Computed values

We ran DFT-r2SCAN on dysprosium oxysulfate (Dy₂O₂(SO₄)) (No. 15) (for T = 300 K) and found that its median phonon mean free path for heat conduction is 11 nm, its κ-weighted median phonon speed is 2.2 km s⁻¹ and its median phonon lifetime (heat-carrying modes) is 5.2 ps.
We ran DFT-r2SCAN on alpha-tellurium dioxide (for T = 600 K) and found that its median phonon mean free path for heat conduction is 7.2 nm, its κ-weighted median phonon speed is 2.1 km s⁻¹ and its median phonon lifetime (heat-carrying modes) is 3.8 ps.
We ran r²SCAN+U on CrGeWO₆ (No. 102) (for T = 600 K) and found that its median phonon mean free path for heat conduction is 60 nm, its κ-weighted median phonon speed is 3.7 km s⁻¹ and its median phonon lifetime (heat-carrying modes) is 14 ps.
We ran DFT-r2SCAN on manganese gallium selenide (MnGa₂Se₄) (No. 121) (for T = 300 K) and found that its median phonon mean free path for heat conduction is 87 nm, its κ-weighted median phonon speed is 2.0 km s⁻¹ and its median phonon lifetime (heat-carrying modes) is 39 ps.
When Ba2Fe2Ti4O13 (C2/m) (at 300 K) is calculated with r²SCAN+U, the median phonon mean free path for heat conduction is 27 nm, the κ-weighted median phonon speed is 3.1 km s⁻¹ and the median phonon lifetime (heat-carrying modes) is 8.6 ps.
When Ni2InSbO6 (R3) (at 600 K) is calculated with r²SCAN+U, the median phonon mean free path for heat conduction is 39 nm, the κ-weighted median phonon speed is 3.3 km s⁻¹ and the median phonon lifetime (heat-carrying modes) is 9.6 ps.
When SrMgGe₂O₆ (No. 15) (for T = 300 K) is calculated with DFT-r2SCAN, the median phonon mean free path for heat conduction is 39 nm, the κ-weighted median phonon speed is 3.0 km s⁻¹ and the median phonon lifetime (heat-carrying modes) is 11 ps.
When orthorhombic copper(II) tantalate (for T = 600 K) is calculated with DFT-r2SCAN, the median phonon mean free path for heat conduction is 12 nm, the κ-weighted median phonon speed is 3.3 km s⁻¹ and the median phonon lifetime (heat-carrying modes) is 3.5 ps.
When HfMoO₄ (No. 12) (for T = 300 K) is calculated with r²SCAN+U, the median phonon mean free path for heat conduction is 50 nm, the κ-weighted median phonon speed is 3.4 km s⁻¹ and the median phonon lifetime (heat-carrying modes) is 13 ps.
When InGa7O12 (P-1) (at 600 K) is calculated with DFT-r2SCAN, the median phonon mean free path for heat conduction is 44 nm, the κ-weighted median phonon speed is 3.4 km s⁻¹ and the median phonon lifetime (heat-carrying modes) is 9.4 ps.
We ran DFT-r2SCAN on CrIr₃ (No. 221) (for T = 600 K) and found that its median phonon mean free path for heat conduction is 12 nm, its κ-weighted median phonon speed is 2.3 km s⁻¹ and its median phonon lifetime (heat-carrying modes) is 5.5 ps.